First-principles data

Compound, Symmetry, Functional, Formation energy [eV per atom]
Ni15Zn4Sn, P4/mmm, r2SCAN, -0.10